{"formula": "hexagonal GeHfIr", "sg": "P-62m", "xc": "r2SCAN", "spectral reflectance R(λ) at 450 nm [%]": 47, "spectral reflectance R(λ) at 550 nm [%]": 44, "spectral reflectance R(λ) at 633 nm [%]": 48, "spectral reflectance R(λ) at 650 nm [%]": 48}